We ran r2SCAN on CoIn3Tm8 [P63mc] (remark: 4f levels left out) and found that its computed energy band gap is 0.0 eV. We ran HSE06 on AgBr6LiPb2 [R3] and found that its computed band gap including spin-orbit coupling is 3.11 eV and its computed direct band gap with SOC is 3.11 eV. We ran r2SCAN on In2RuO5 [P1] and found that its net spin moment is 0.0 μB/atom. We ran r2SCAN on Ni5Pd4 [I4/mmm] and found that its formation energy from the elements is 0.0 eV per atom. We ran r²SCAN+rVV10 on a cubic calcium telluride (100)/trigonal CaMg2Sb2 (10-11) junction and found that its work per unit area to separate the interface into two free surfaces is 0.584 J/m², its closest atomic contact across the interface is 2.80 Å and its interface dipole barrier is -0.278 eV. We ran r2SCAN on K3O3Ru [Cmcm] and found that its Bader volume averaged over K sites is 20.3 Å³, its Bader volume averaged over Ru sites is 23.9 Å³ and its Bader volume averaged over O sites is 17.8 Å³. When MnB4 [Immm] (+3% shear strain between [001] and [100]) is calculated with SevenNet-l3i5 (machine-learned potential), the E_strained − E_unstrained is 3.368 meV per atom and the τ_shear is 4.868 GPa. We ran r²SCAN+rVV10 on C14H10N4 [P-1] and found that its shortest C–H bond length is 1.08 Å, its shortest C–N bond length is 1.33 Å and its closest C–C contact distance is 1.39 Å. We ran HSE06 with spin–orbit coupling on the Al0.625In0.375N/gallium nitride heterojunction on ZnO(0001) and found that its computed band gap of Al0.625In0.375N is 2.84 eV and its computed band gap of GaN is 3.04 eV. We ran r²SCAN+rVV10 on NaAt·2H2O [P-1] and found that its E above hull is 0.0 meV per atom, its mass density is 3.58 g/cm^3 and its formation energy per atom including spin-orbit coupling is -1.096 eV per atom. We ran r²SCAN+rVV10 on CdPSbSn [Cc] and found that its C46 is -0.5 GPa. We ran r2SCAN on CsS4SbSc4 [P-6m2] and found that its shear modulus is 43 GPa and its Young's modulus is 107 GPa.